Calculated properties

We ran time-dependent r2SCAN on aluminum germanide (AlGe) (P-1) and found that its position of the main maximum of −Im(1/ε) in TD-DFT is 15.1 eV.
When intermetallic Re7Ir (P-3m1) is calculated with time-dependent r2SCAN, the position of the main maximum of −Im(1/ε) in TD-DFT is 29.0 eV.